Calculations on Ba₃IrAu (P2₁/m, monoclinic) with r2SCAN yield a unit cell volume of 369.5 Å³, a number of atoms in the cell of 10 and a volume per atom of 36.95 Å³.
Calculations on Mg₃Cu₃Ge (R3̄m, rhombohedral) with mBEEF yield a volume of the conventional unit cell (hexagonal axes, 21 atoms) of 342.4 Å³.
Calculations on wurtzite ZnO with rigid-ion Morse (force field) yield a unit cell volume of 46.52 Å³ and a number of formula units Z of 2.
Calculations on MgHgSe₂ (I4̄2d, tetragonal) with HSE06 yield a conventional cell volume (16 atoms) of 445.3 Å³ and a volume per atom of 27.83 Å³.
With PBEsol, we obtain for MgCdNb₂S₇ (C2, monoclinic) a volume of the unit cell (Z = 2) of 541.1 Å³.
With r2SCAN, we obtain for Zr₂CN (P4/mmm, tetragonal) a volume of the unit cell of 151.1 Å³ and a number of formula units Z of 3.
With PBE, we obtain for TiMo₂CN₂ (P6̄m2, hexagonal) a cell volume of 60.57 Å³, a number of atoms in the cell of 6 and a volume per atom of 10.10 Å³.
With HSE06, we obtain for HfZrTa₂O₉ (C2/m, monoclinic) a volume of the conventional unit cell (Z = 4) of 735.8 Å³.
Calculations on Na₂TaNbO₆ (R3̄, rhombohedral) with WC yield a unit cell volume (hexagonal axes) of 357.7 Å³ and a number of atoms in the cell of 30.
Calculations on LuS (P6₃/mmc, hexagonal) with MACE-MPA-0 (machine-learned potential) yield a volume of the unit cell of 161.2 Å³ and a number of formula units Z of 4.
With CHGNet 0.3.0 (machine-learned potential), we obtain for MgBe₂P₂ (P3̄m1, trigonal) a unit cell volume (5 atoms) of 72.02 Å³.
With BEEF-vdW, we obtain for Be3Zn3S4Te2 (P3m1) a unit cell volume of 243.7 Å³ and a number of atoms in the cell of 12.